Task: estimate the DFT-r2SCAN result for Ni$_{4}$ZnSb in C2/m.
Answer: density of states within about 0.2 eV of the Fermi energy 0.629 states/eV per atom

Q: What does DFT-HSE06 give for CV2 in P-3m1 (+1.2% uniaxial strain along [11-20]) (remark: doubtful: the cells may differ in a second way, such as a distortion that only some of them made, so their differences needn't come from the stated change)?
A: The density of states within about 0.2 eV of the Fermi energy is 0.319 states/eV per atom, the Fermi velocity averaged over the Fermi surface is 4.815 10⁵ m/s, the total energy per atom referenced to zero strain is -2.774 meV atom⁻¹ and the σ (uniaxial, tension positive) is -3.313 GPa.

Task: estimate the WC result for MgPd3 in Pmmn (at 12 GPa).
Answer: density of states within about 0.2 eV of the Fermi energy 0.672 states/eV per atom

Task: estimate the AM05 result for NiSi$_{2}$P$_{3}$ in Imm2 (+3% strain applied along the [100] axis).
Answer: density of states within about 0.2 eV of the Fermi energy 0.289 states/eV per atom

Q: What does WC give for Pd7PbP2 in I4/mmm (-1.2% biaxial strain in the (001) plane) (remark: doubtful)?
A: The density of states within about 0.2 eV of the Fermi energy is 0.427 states/eV per atom.

Q: What does DFT-HSE06 give for ScNi$_{2}$Pt$_{2}$Au in Imm2 ((001) in-plane biaxial strain of +2.4%)?
A: The density of states within about 0.2 eV of the Fermi energy is 0.444 states/eV per atom and the mean in-plane normal stress in the tension-positive convention is 6.247 GPa.

Task: estimate the r²SCAN+SOC result for a (1 1 0)-oriented AuSnBi surface in F-43m (4.8 Å slab).
Answer: density of states within about 0.2 eV of the Fermi energy 0.447 states/eV per atom

Q: What does DFT-HSE06 give for a (1 0 0)-oriented In$_{3}$AlSb$_{4}$ surface in C2/m (7.0 Å slab) (remark: doubtful)?
A: The density of states within about 0.2 eV of the Fermi energy is 0.252 states/eV per atom.

Q: What does DFT (LDA) give for a (110) film of Ir$_{2}$CoGe$_{4}$ (slab thickness of about 10 Å, indexed in the ordered cell, Ge atoms nearest the surface replaced with Si)?
A: The density of states within about 0.2 eV of the Fermi energy is 0.639 states/eV per atom.

Task: estimate the HSEsol result for PTe in I4/mmm.
Answer: density of states within about 0.2 eV of the Fermi energy 0.287 states/eV per atom and Fermi velocity averaged over the Fermi surface 12.55 10⁵ m/s

Task: estimate the HSE06+D3(BJ) result for Hf$_{3}$S$_{5}$Te in P3m1 (+1.5% [11-20]/[0001] shear strain).
Answer: density of states within about 0.2 eV of the Fermi energy 0.147 states/eV per atom

Task: estimate the rev-vdW-DF2 result for MnNiSeS in Pmm2.
Answer: density of states within about 0.2 eV of the Fermi energy 0.561 states/eV per atom and Fermi velocity averaged over the Fermi surface 2.978 10⁵ m/s

Q: What does vdW-DF-cx give for Ta$_{2}$MoCo in P4/mmm?
A: The density of states within about 0.2 eV of the Fermi energy is 0.800 states/eV per atom and the Fermi velocity averaged over the Fermi surface is 3.326 10⁵ m/s.

Task: estimate the vdW-DF-C09 result for VMoNi$_{8}$ in P4/m (-0.8% strain applied along the [100] axis).
Answer: density of states within about 0.2 eV of the Fermi energy 1.189 states/eV per atom

Q: What does DFT-r2SCAN give for Mg$_{2}$CuAl in P6$_{3}$/mmc?
A: The density of states within about 0.2 eV of the Fermi energy is 0.245 states/eV per atom.

Q: What does DFT-r2SCAN give for LuAl in Pm-3m?
A: The density of states within about 0.2 eV of the Fermi energy is 0.368 states/eV per atom and the Fermi velocity averaged over the Fermi surface is 6.921 10⁵ m/s.

Task: estimate the mBEEF result for a (10-10) film of Sc$_{3}$NiAl$_{3}$Si$_{2}$ (slab thickness of about 11 Å, indexed in the ordered cell, Sc atoms nearest the surface replaced with Ti).
Answer: density of states within about 0.2 eV of the Fermi energy 0.534 states/eV per atom

Task: estimate the DFT-HSE06 result for Mo$_{2}$RuNi in Pmm2.
Answer: density of states within about 0.2 eV of the Fermi energy 0.723 states/eV per atom, Fermi velocity averaged over the Fermi surface 4.304 10⁵ m/s and energy relative to the P4/mmm phase 91.79 meV atom⁻¹

Q: What does PBEsol+SOC give for AuPbBi in F-43m?
A: The density of states within about 0.2 eV of the Fermi energy is 0.396 states/eV per atom, the Fermi velocity averaged over the Fermi surface is 6.524 10⁵ m/s, the Hill shear modulus is 10.60 GPa, the Young's modulus (Voigt–Reuss–Hill average) is 30.15 GPa, the elastic stiffness c11 is 98.58 GPa and the elastic stiffness c12 is 48.56 GPa.

Q: What does r²SCAN+D3(BJ) give for the (100) surface of LaIr2Al2 in P4/nmm (12.8 Å film)?
A: The density of states within about 0.2 eV of the Fermi energy is 0.543 states/eV per atom.

Task: estimate the SCAN result for In$_{3}$AlN$_{3}$Sb in Pmm2.
Answer: density of states within about 0.2 eV of the Fermi energy 0.124 states/eV per atom

Q: What does DFT-r2SCAN give for CrMoAs$_{2}$ in Pmc2$_{1}$ (pressure: 8 GPa)?
A: The density of states within about 0.2 eV of the Fermi energy is 0.667 states/eV per atom.

Q: What does DFT (LDA) give for the (11-20) surface of nickel monoaluminide (NiAl) in P3m1 (5.4 Å slab)?
A: The density of states within about 0.2 eV of the Fermi energy is 0.841 states/eV per atom.

Q: What does DFT-r2SCAN give for a (1 1 0)-oriented La$_{6}$CN$_{2}$ surface in P-1 (6.2 Å slab)?
A: The density of states within about 0.2 eV of the Fermi energy is 0.972 states/eV per atom.

Task: estimate the HSE12s result for Pt$_{3}$Cu$_{4}$Sn in C2/m.
Answer: density of states within about 0.2 eV of the Fermi energy 0.220 states/eV per atom

Q: What does DFT-PBEsol give for CaPd2PAs in I4mm?
A: The density of states within about 0.2 eV of the Fermi energy is 0.367 states/eV per atom, the Hill shear modulus is 40.09 GPa, the Young's modulus (Voigt–Reuss–Hill average) is 107.5 GPa, the elastic stiffness c11 is 173.0 GPa, the elastic stiffness c12 is 57.63 GPa and the elastic stiffness c13 is 94.80 GPa.

Q: What does DFT (LDA) give for Cu5As in Cmmm?
A: The density of states within about 0.2 eV of the Fermi energy is 0.310 states/eV per atom.

Q: What does vdW-DF-C09 give for a (001) film of Fe$_{2}$Ir$_{5}$Ni$_{2}$ (slab thickness of about 11 Å, indexed in the ordered cell, Fe atoms nearest the surface replaced with Ru)?
A: The density of states within about 0.2 eV of the Fermi energy is 1.300 states/eV per atom, the spin polarization ratio near the Fermi energy is 1.96 % and the highest spin magnetic moment among all atomic sites is 2.305 μ_B.

Task: estimate the HISS result for VAg$_{3}$ in I4/mmm (remark: not the ground state).
Answer: density of states within about 0.2 eV of the Fermi energy 0.265 states/eV per atom, spin polarization ratio near the Fermi energy -7.59 % and highest spin magnetic moment among all atomic sites 3.140 μ_B

Q: What does mTASK give for MoPt$_{2}$ in I4/mmm (using the TaPt$_{2}$ cell parameters)?
A: The density of states within about 0.2 eV of the Fermi energy is 0.736 states/eV per atom and the Fermi velocity averaged over the Fermi surface is 2.420 10⁵ m/s.

Q: What does HISS+SOC give for the (100) surface of CaRu2C2 in I4/mmm (7.5 Å film)?
A: The density of states within about 0.2 eV of the Fermi energy is 0.174 states/eV per atom.

Task: estimate the DFT-r2SCAN result for a (11-20)-oriented SrCu$_{3}$ surface in R-3m (4.2 Å slab).
Answer: density of states within about 0.2 eV of the Fermi energy 0.397 states/eV per atom